Computed values

TiSnF6 (#1); a learned potential, harmonic, on a structure that the potential relaxed and DFT didn't; ratio of the lowest phonon gap's upper edge to its lower (1 if there is no gap) by a learned potential 1.16; zero-point energy by a learned potential 50.7 meV per atom; vibrational entropy at 298 K by a learned potential 220.8 J/(mol K)